* ScPd5Ga2 [I4/mmm]: r²SCAN ⟨q_Bader⟩(Sc) 1.67 e, ⟨q_Bader⟩(Pd) -0.58 e, ⟨q_Bader⟩(Ga) 0.61 e
* PuBr3-type dysprosium chloride: r²SCAN+rVV10 ⟨q_Bader⟩(Dy) 2.12 e, ⟨q_Bader⟩(Cl) -0.71 e
* Ba5Ga6F2 [P-3c1]: r²SCAN ⟨q_Bader⟩(Ba) 1.31 e, ⟨q_Bader⟩(Ga) -0.80 e, ⟨q_Bader⟩(F) -0.89 e
* Sr2IrIn [Amm2]: r²SCAN ⟨q_Bader⟩(Sr) 1.30 e, ⟨q_Bader⟩(Ir) -1.89 e, ⟨q_Bader⟩(In) -0.71 e
* FeP3O9 [P-1]: r²SCAN+U ⟨q_Bader⟩(Fe) 2.08 e, ⟨q_Bader⟩(P) 3.88 e, ⟨q_Bader⟩(O) -1.53 e
* Ca2Pt4InSn3 [P-4m2]: r²SCAN ⟨q_Bader⟩(Ca) 1.48 e, ⟨q_Bader⟩(Pt) -1.28 e, ⟨q_Bader⟩(In) 0.56 e, ⟨q_Bader⟩(Sn) 0.53 e
* Sr2CuH6 [I4/mmm]: r²SCAN ⟨q_Bader⟩(Sr) 1.48 e, ⟨q_Bader⟩(Cu) 0.28 e, ⟨q_Bader⟩(H) -0.54 e
* LiEuSiO4 [P21/c]: r²SCAN ⟨q_Bader⟩(Li) 0.90 e, ⟨q_Bader⟩(Eu) 2.14 e, ⟨q_Bader⟩(Si) 3.30 e, ⟨q_Bader⟩(O) -1.59 e
* Sr2MgAu3Ga4 [P-4m2]: r²SCAN ⟨q_Bader⟩(Sr) 1.41 e, ⟨q_Bader⟩(Mg) 1.46 e, ⟨q_Bader⟩(Au) -1.29 e, ⟨q_Bader⟩(Ga) -0.10 e
* CsNiHfS3 [P-1]: r²SCAN ⟨q_Bader⟩(Cs) 0.82 e, ⟨q_Bader⟩(Ni) 0.44 e, ⟨q_Bader⟩(Hf) 2.21 e, ⟨q_Bader⟩(S) -1.16 e
* ordered AuGa0.5Al0.5 [R3m]: r²SCAN ⟨q_Bader⟩(Au) -1.25 e, ⟨q_Bader⟩(Ga) 0.60 e, ⟨q_Bader⟩(Al) 1.90 e
* Na2Ni2ZrS4 [P-1]: r²SCAN ⟨q_Bader⟩(Na) 0.87 e, ⟨q_Bader⟩(Ni) 0.42 e, ⟨q_Bader⟩(Zr) 2.10 e, ⟨q_Bader⟩(S) -1.17 e
* Zr2Te3 [P2_1/m]: r²SCAN+rVV10 ⟨q_Bader⟩(Zr) 1.55 e, ⟨q_Bader⟩(Te) -1.03 e
* Ti6AlSb2 [P-62m]: r²SCAN ⟨q_Bader⟩(Ti) 0.93 e, ⟨q_Bader⟩(Al) -1.86 e, ⟨q_Bader⟩(Sb) -1.87 e
* C4H16Cd2O15S [C2/c]: r²SCAN+rVV10 ⟨q_Bader⟩(Cd) 1.44 e, ⟨q_Bader⟩(H) 0.50 e, ⟨q_Bader⟩(C) 1.10 e, ⟨q_Bader⟩(O) -1.29 e, ⟨q_Bader⟩(S) 4.08 e
* NiCu2Zn [C2/m]: r²SCAN ⟨q_Bader⟩(Ni) -0.17 e, ⟨q_Bader⟩(Cu) -0.02 e, ⟨q_Bader⟩(Zn) 0.22 e
* TmWC2 [Pnma]: r²SCAN ⟨q_Bader⟩(Tm) 1.78 e, ⟨q_Bader⟩(W) 1.60 e, ⟨q_Bader⟩(C) -1.69 e
* C10H18O6 [P2_1/c]: r²SCAN+rVV10 ⟨q_Bader⟩(C) 0.29 e, ⟨q_Bader⟩(H) 0.23 e, ⟨q_Bader⟩(O) -1.18 e
* Sc3Pt4Sn4 [Immm]: r²SCAN ⟨q_Bader⟩(Sc) 1.59 e, ⟨q_Bader⟩(Pt) -1.20 e, ⟨q_Bader⟩(Sn) 0.00 e
* NbCoRhCu [F-43m]: r²SCAN ⟨q_Bader⟩(Nb) 1.29 e, ⟨q_Bader⟩(Co) -0.24 e, ⟨q_Bader⟩(Rh) -0.94 e, ⟨q_Bader⟩(Cu) -0.11 e
* PuSn2 [I4_1/amd]: r²SCAN ⟨q_Bader⟩(Pu) 1.07 e, ⟨q_Bader⟩(Sn) -0.54 e
* Y3ZnSi2 [Pnma]: r²SCAN ⟨q_Bader⟩(Y) 1.54 e, ⟨q_Bader⟩(Zn) -0.85 e, ⟨q_Bader⟩(Si) -1.88 e
* CaAl [Cmcm]: r²SCAN ⟨q_Bader⟩(Ca) 1.25 e, ⟨q_Bader⟩(Al) -1.25 e
* FrPH4 [Cmcm]: r²SCAN ⟨q_Bader⟩(Fr) 0.83 e, ⟨q_Bader⟩(P) 0.33 e, ⟨q_Bader⟩(H) -0.29 e